Simulation summary

We ran r²SCAN+rVV10 with HSE06 band edges on a Hf antisite on the Sn site in SnHfS$_{3}$ (Pnma, No. 62) (growth conditions giving the lowest defect formation energy) (remark: further charges may be stable) and found that its formation energy (E$_{F}$ = E$_{g}$/2) is 1.69 eV.
When a S self-interstitial in Cd$_{3}$Se$_{2}$S (Cc, No. 9) (growth conditions giving the lowest defect formation energy) is calculated with r²SCAN+rVV10 with HSE06 band edges, the formation energy (E$_{F}$ = E$_{g}$/2) is 1.70 eV.
When a N vacancy in Be$_{2}$PN$_{3}$ (Cmc2$_{1}$, No. 36) (Wyckoff site 8b, x = 0.16, y = 0.17, z = 0.38, growth conditions minimizing the defect formation energy) is calculated with r²SCAN with HSE06 band edges (remark: further charges may be stable), the formation energy (E$_{F}$ = E$_{g}$/2) is 2.29 eV.
We ran r²SCAN with HSE06 band edges on C on Sb's site in IrSb2 (P21/c) (site 4e at 0.16 0.64 0.32, in the growth that favours it most) and found that its formation energy (E$_{F}$ = E$_{g}$/2) is 3.92 eV.